| Crystal | Space group | System | Method | Remark | Result |
|---|---|---|---|---|---|
| CuCrF₅ | C2/m | - | r2SCAN+U | - | ΔHf -2.5 eV/atom |
| samarium oxybromide | P4/nmm | - | DD-r2SCANH | 4f levels left out | lowest direct band-to-band transition energy minus band gap in DD-r2SCANH 0.00 eV |
| Ba₄Al₃Si₅ | P6̄m2 | - | DFT (r2SCAN) | - | ⟨q_Bader⟩(Ba) 1.16 e; ⟨q_Bader⟩(Al) 1.21 e; ⟨q_Bader⟩(Si) -1.65 e |
| Sr3ZnPtO6 | R-3c | (01-12) surface, ending in O over Sr, from the bulk band edges | hybrid DFT (HSE06) | - | surface electron affinity χ 1.5 eV |
| LiY(CN2)2 | Pbcn | - | DFT (r2SCAN) | has imaginary modes; without LO-TO splitting | top zone-centre optical mode 2253 cm-1 |
| Fe₂Pd₉Ag | P4/mmm | - | DFT (r2SCAN) | - | shear modulus G 58.4 GPa; elastic modulus (E) 158 GPa; Poisson's coefficient ν 0.35; density ρ 11 g/cc; bulk modulus B 174 GPa; A^U 0.94 |
| germanium tetrabromide | I4̄2m | at a pressure of 6 GPa | PBEsol+D3 | doubtful | hole effective mass (harmonic mean over directions) 0.530 m0 |
| YI₂Cl | C2/m | - | r2SCAN+rVV10 | - | dNN(Y–Cl) 2.65 Å; dNN(Y–I) 3.02 Å |
| Ti₂GaC(0001) (P6₃/mmc) grown on YScO₃(100) (Pnma) | - | - | r2SCAN+rVV10 | - | shortest nearest-neighbor distance across the interface 1.95 Å; interface dipole 2.32 eV |
| MgFeF₄ | Cmmm | - | r2SCAN+U | - | electric field gradient Vzz at Mg 1.29 ×10²¹ V/m²; asymmetry parameter of the electric field gradient at Mg 0.76; absolute value of eQV_zz/h at the magnesium nucleus 6.23 MHz; frequency of the uppermost Mg NQR line 1.71 MHz; electric field gradient Vzz at Fe 19.4 ×10²¹ V/m²; asymmetry parameter of the electric field gradient at Fe 0.11 |
| Sr2Bi2S5 | P-3m1 | - | r2SCAN+rVV10 | - | distance to the convex hull 57 meV per atom; atomization energy per atom 4.02 eV/atom; density ρ 5.22 g/cc; formation energy with SOC -1.243 eV/atom |
| β-Al0.75In0.5Ga0.75O3/β-Al0.75Ga1.25O3 on β-AlIn0.25Ga0.75O3(−201) | - | - | a dielectric-dependent hybrid + SOC | this method failed a lab check: barrier for holes | valence-band edge of β-Al₀.₇₅In₀.₅Ga₀.₇₅O₃ above that of β-Al₀.₇₅Ga₁.₂₅O₃ 0.432 eV |